First-principles data

formula; symmetry; method; result
orthorhombic V-Cr-Ru compound V4CrRu3; Pmmm, no. 47; DFT (r2SCAN); "reflectivity (450 nm) 63 %; reflectivity (550 nm) 62 %; reflectivity (633 nm) 59 %; reflectivity (650 nm) 58 %"
rhombohedral zinc cobalt tungsten oxide (Zn2CoWO6); R3, no. 146; r2SCAN+U; "shear modulus 66.4 GPa; E-modulus 175 GPa; Poisson's ratio 0.32; ρ 7.26 g/cm^3; bulk modulus −V(∂P/∂V) 163 GPa; elastic anisotropy (universal index) 0.19"